PET-MAD-S 1.6 (machine-learned potential) predicts that spinel cadmium indate (Fd-3m) has a volume of the conventional unit cell of 776.9 Å³, a number of formula units Z of 8 and a volume per atom of 13.87 Å³. PBE predicts that Li3Al2As2 (C2/m) has a volume of the conventional unit cell of 302.1 Å³ and a number of atoms in the cell of 14. r2SCAN+rVV10 predicts that Na2ScBr5 (Cmcm) has a volume of the conventional unit cell of 1017 Å³ and a number of atoms in the cell of 32. r²SCAN gives CaPd2Sn (P63/mmc) a volume of the conventional unit cell (Z = 2) of 165.2 Å³. r2SCAN+rVV10 predicts that K3BaCoHf4O12 (P3m1) has a volume of the conventional unit cell (Z = 1) of 291.5 Å³. r²SCAN gives CaLaAl (P63/mmc) a volume of the conventional unit cell of 181.3 Å³, a number of formula units Z of 2 and a volume per atom of 30.22 Å³. r²SCAN gives Pt2ZnAl (Fm-3m) a volume of the conventional unit cell of 228.2 Å³, a number of formula units Z of 4 and a volume per atom of 14.26 Å³. r²SCAN predicts that HgVC4N4S4 (I-4) has a volume of the conventional unit cell (Z = 2) of 601.8 Å³. TM gives Zr2ZnAl (I4/mmm) a volume of the conventional unit cell (8 atoms) of 147.9 Å³ and a volume per atom of 18.48 Å³. r²SCAN predicts that LiBeBi (P4/nmm) has a volume of the conventional unit cell of 116.6 Å³ and a number of formula units Z of 2. r²SCAN predicts that Ti4Al3 (Cmmm) has a volume of the conventional unit cell (14 atoms) of 226.4 Å³. PET-MAD-S 1.6 (machine-learned potential) gives CdZnTe2 (P-4m2) a volume of the conventional unit cell of 126.8 Å³, a number of atoms in the cell of 4 and a volume per atom of 31.70 Å³. PET-MAD-S 1.6 (machine-learned potential) gives Sn4SiC3 (R3m) a volume of the conventional unit cell (hexagonal axes) of 444.3 Å³ and a number of formula units Z of 3. PBEsol gives KPt2S3 (R-3m) a volume of the conventional unit cell (hexagonal axes) of 819.4 Å³ and a number of atoms in the cell of 36. rVV10 predicts that ZnBiI (Cmcm) has a volume of the conventional unit cell of 443.0 Å³ and a number of atoms in the cell of 12. PBEsol predicts that LaCoNiGa5 (Imm2) has a volume of the conventional unit cell of 263.6 Å³ and a number of formula units Z of 2.